| crystal | symmetry | functional | result |
|---|---|---|---|
| Ti$_3$PtO | Pm$\bar{3}$m | PBEsol+DMFT | largest paramagnetic-state d-shell local moment at long times 0.249 Bohr magnetons; highest instantaneous on-site magnetic moment of the d electrons 1.602 Bohr magnetons; mass enhancement m*/m 1.335 |
| Mo$_4$CrMn$_3$ | P4/mmm | PBEsol+DMFT | largest paramagnetic-state d-shell local moment at long times 1.452 Bohr magnetons; highest instantaneous on-site magnetic moment of the d electrons 2.380 Bohr magnetons; mass enhancement m*/m 2.347 |
| Zr3TaMn8 | Cm | PBEsol+DMFT | largest paramagnetic-state d-shell local moment at long times 0.843 Bohr magnetons; highest instantaneous on-site magnetic moment of the d electrons 2.195 Bohr magnetons |
| L12 Fe$_3$Ga | Pm$\bar{3}$m | PBEsol+DMFT | largest paramagnetic-state d-shell local moment at long times 1.764 Bohr magnetons; highest instantaneous on-site magnetic moment of the d electrons 2.320 Bohr magnetons |
| Co2GaGe | Fm-3m | PBEsol+DMFT | largest paramagnetic-state d-shell local moment at long times 0.352 Bohr magnetons; highest instantaneous on-site magnetic moment of the d electrons 1.375 Bohr magnetons; mass enhancement m*/m 1.662 |
| FeRuPd$_2$ | P3m1 | PBEsol+DMFT | largest paramagnetic-state d-shell local moment at long times 1.878 Bohr magnetons; highest instantaneous on-site magnetic moment of the d electrons 2.466 Bohr magnetons |
| Nb$_6$InBi | Pm$\bar{3}$ | PBEsol+DMFT | largest paramagnetic-state d-shell local moment at long times 0.169 Bohr magnetons; highest instantaneous on-site magnetic moment of the d electrons 1.750 Bohr magnetons; mass enhancement m*/m 1.135 |
| 2H-molybdenum ditelluride | P6$_3$/mmc | PBEsol+DMFT | largest paramagnetic-state d-shell local moment at long times 0.018 Bohr magnetons; highest instantaneous on-site magnetic moment of the d electrons 1.786 Bohr magnetons |